First-principles data

Compound, Space group, Case, measured, Theory, Remark, Result
Ca2 O6 Rh1 Sc1, P21/c, -, -, r²SCAN, -, single-crystal elastic constant C44 88.5 GPa; single-crystal elastic constant C55 68.5 GPa; single-crystal elastic constant C66 89.9 GPa; single-crystal elastic constant C15 -2.8 GPa; single-crystal elastic constant C25 -1.7 GPa; single-crystal elastic constant C35 2.0 GPa
RbHSO4, P21/c, -, "RbHSO4 (phase not stated): refractive index = 1.473 (at 589 nm, orthorhombic)", r2SCAN shifted to the HSE06 gap, -, RI (long-wavelength limit) 1.51; electronic contribution to the dielectric constant 2.28; refractive index at a wavelength of 589 nm 1.52; Δn(λ → ∞) 0.020; optical birefringence at 589 nm 0.021; Abbe number 87
Ca2MnGeO6, P21/c, -, -, r2SCAN+U, -, maximum phonon frequency 780 cm-1; phonon band centre 366 cm-1; Θ_D from the first moment of the phonon DOS 702 K; largest phonon band gap 69 cm-1; zero-point energy (ZPE) 68.1 meV/atom; c_v at 298 K 0.626 J/g·K
Cr1 O9 P3, C2/c, -, -, r2SCAN+U, -, K_0 74 GPa
K4 O12 Pa3 U1, Im-3m, -, -, r²SCAN, -, mean atoms-in-molecules (AIM) basin volume for K 18.8 Å³; mean atoms-in-molecules (AIM) basin volume for Pa 15.6 Å³; mean atoms-in-molecules (AIM) basin volume for U 15.4 Å³; mean atoms-in-molecules (AIM) basin volume for O 15.9 Å³
Co1 Ge1 O6 Te1, P-31c, absolute temperature 600 K, -, r2SCAN+U, -, cubic anharmonic force as a percentage of the harmonic force at classical thermal displacements 16; percent 4-phonon contribution to τ⁻¹ of heat-carrying phonons 8; percent of lattice heat conduction due to interband phonon tunneling 7
Ca2La2MgTi3O12, P1, -, -, a fit to the RPA's screening (on r2SCAN's bands), -, screening wave vector 1.44 Å⁻¹
"P63/mmc Ti3Al(10-10) on F-43m CuI(100), fit 2", -, -, -, r2SCAN+rVV10, this method failed a lab check: work of separation, work of separation (WoS) 1.85 J m⁻²
double perovskite La2NiPtO6, -, -, -, r2SCAN+U, -, average spin moment per Ni atom including induced moments 2 μ_B
Ag1 Al1 Cd1 F6, P-31c, -, -, r²SCAN, -, formation energy from the elements -2.77 eV atom⁻¹
Cd1 Cu2 S1 Sn1 Te3, Cm, hole carriers, -, r2SCAN + SOC, "The undoped crystal's own electrons and holes change the coefficient by 10 μV/K or more up to 10¹⁸ per cm³ at 300 K, up to 10¹⁹ at 600 K and up to 10²⁰ at 900 K, and the second set's often at heavier doping and lower temperature too. Those values, of which some even have their sign reversed, hang on the gap, and on giving electrons and holes the same relaxation time. r2SCAN usually makes a gap too narrow. HSE06 gives these bands a gap of 0.62 eV", maximum S²σ/τ at 300 K 7.1 ×10¹⁰ W/(m K² s); maximum S²σ/τ at 600 K 26 ×10¹⁰ W/(m K² s); maximum S²σ/τ at 900 K 48 ×10¹⁰ W/(m K² s)
SbP2, C2/m, -, -, r2SCAN+rVV10, -, interband imaginary permittivity ε″ at 0.5 eV 3.0; interband imaginary permittivity ε″ at 0.75 eV 8.2; interband imaginary permittivity ε″ at 1 eV 9.3; interband imaginary permittivity ε″ at 1.25 eV 6.7; interband imaginary permittivity ε″ at 1.5 eV 5.4; interband imaginary permittivity ε″ at 2 eV 10
Ga1 Rh1 Y1, Pnma, -, -, r²SCAN, -, "ω_p 2.96 eV; rms electron group velocity at E_F 3.01 ×10⁵ m/s; ρ·λ 18.3 ×10⁻¹⁶ Ω m²; ω_p,min 2.53 eV; highest plasma frequency ω_p in any direction 3.27 eV; ρλ product along the best axis 15.6 ×10⁻¹⁶ Ω m²"
CoPdPt2, R-3m, -, -, r²SCAN, -, volume 14.3 Å3/atom
Al4 Er1 Ni1, Cmcm, -, -, r²SCAN, -, g(E_F) 0.31 per eV per atom
LaNiPdGa, P-3m1, -, -, r²SCAN, -, "optical dielectric constant (real part, 633 nm) -0.22; imaginary part of the dielectric function at 633 nm 13"
As2 In5 N2 P1, Cm, -, -, r²SCAN, -, formation energy from the elements -0.13 eV atom⁻¹
ScPS4, I-4, -, -, r2SCAN+rVV10, -, magnetic moment 0.00 μB/atom
Al2 Pr1 Si2, P-3m1, -, -, r²SCAN, -, G 44.4 GPa; Young's modulus 112 GPa; Poisson's ratio ν 0.27; mass per unit volume 3.91 g cm⁻³; bulk modulus B 79.6 GPa; A^U 0.69
CaTi2O4, Cmcm, (110) surface, -, r2SCAN+rVV10, -, surface energy 1.65 J m⁻²
ScZrF6, Fm-3m, -, -, r²SCAN, -, "normalized volume derivative of the magnetic moment, (V/M)(dM/dV) 0.12; bulk modulus B 93.4 GPa"
TiSi on GaSb(001), -, -, -, r2SCAN with HSE06 band edges, this method failed a lab check: a barrier's change between two contacts on one III–V crystal; this method failed a lab check: a barrier's change between two nitrides or other such compounds on Si or Ge, electron Schottky barrier 0.388 eV; hole Schottky barrier 0.150 eV
MgTi2Fe8Ga, R3m, -, -, r2SCAN + SOC, -, spin-only magnetisation 1.04 T
Al2 C2 Sr1, P-3m1, absolute temperature 600 K, -, r²SCAN, -, phonon frequency below which 50% of the heat is carried for a grain size of 100 nm 157 cm-1; phonon frequency below which 90% of the heat is carried for a grain size of 100 nm 381 cm-1